Within r2SCAN, Rh$_4$HgZnTe$_2$ (P4mm) is found to have a magnetic moment of 0.00 μB/formula unit. Within r2SCAN+U, CuU2Si2O10(OH)2·6H2O (P-1) is found to have a magnetic moment of 1.00 μB/formula unit. HfZrVNi (P4mm) was studied in PBEsol, where its magnetic moment equals 0.19 μB/formula unit. Ti$_2$PdAl$_3$ (R-3m) was studied in PBEsol+SOC (remark: another spin order may be lower), where its magnetic moment equals 1.57 μB/formula unit. Mg3B6C (P6/m) was studied in r2SCAN, where its magnetic moment equals 0.00 μB/formula unit. Within r2SCAN, LiSc(TeO$_3$)$_2$ (R3) is found to have a magnetic moment of 0.00 μB/formula unit. PbCd$_2$Te$_4$ (I-42m) was studied in r2SCAN+rVV10, where its magnetic moment equals 0.00 μB/formula unit. Ba$_3$LaBi$_3$ (R3c) was studied in r2SCAN, where its magnetic moment equals 0.00 μB/formula unit. Within HSE06, vysotskite (palladium(II) sulfide) (P4$_2$/m) is found to have a magnetic moment of 0.00 μB/formula unit. RuOsGe$_3$ (P-4c2) was studied in r2SCAN+rVV10, where its magnetic moment equals 0.00 μB/formula unit. Within r2SCAN, NbCu$_4$Si$_2$ (P4$_2$/mnm) is found to have a magnetic moment of 0.00 μB/formula unit. BaPtAl (P4/nmm) was studied in r2SCAN+rVV10, where its magnetic moment equals 0.00 μB/formula unit.